Computed values

r2SCAN meta-GGA gives Zr₃RhCu₂ in Cmmm a ρλ along the worst axis of 17.1 ×10⁻¹⁶ Ω m².

r2SCAN meta-GGA predicts that HfTiGa₂ in I4₁md has a ρλ along the worst axis of 50.6 ×10⁻¹⁶ Ω m².

r2SCAN meta-GGA gives ZrCuGaAl in Pmmm a ρλ along the worst axis of 18.0 ×10⁻¹⁶ Ω m².

r2SCAN meta-GGA predicts that Mg₄In₇Al in P3̄m1 has a ρλ along the worst axis of 17.2 ×10⁻¹⁶ Ω m².

r2SCAN meta-GGA gives CaLaGa₂ in Amm2 a ρλ along the worst axis of 35.9 ×10⁻¹⁶ Ω m².

r2SCAN meta-GGA gives ScHfPt₄Ga₂ in P6̄m2 a ρλ along the worst axis of 36.9 ×10⁻¹⁶ Ω m².

r2SCAN meta-GGA gives Hf3Zr3Pt4 in Pm a ρλ along the worst axis of 19.7 ×10⁻¹⁶ Ω m².